Simulation summary

r2SCAN+rVV10 gives K2P3 (space group Fddd) an electron DOS effective mass of 1.7 m0, an effective density of states in the conduction band at 300 K of 5.6e+19 cm⁻³, an energy separation to the next conduction band of 0.00 eV, a hole effective mass mp* of 2.8 m0, a DOS effective mass m*_DOS (holes) of 3.7 m0 and a VB effective density of states at 300 K of 1.8e+20 cm⁻³.
r2SCAN predicts that Ti4NbAl (space group Cmcm) has a ρλ along the worst axis of 80.0 ×10⁻¹⁶ Ω m².